Calculated properties

* CaCoNp2N4 (space group No. 63): r²SCAN J_s 0.31 T, DOS spin polarization at E_F 100 %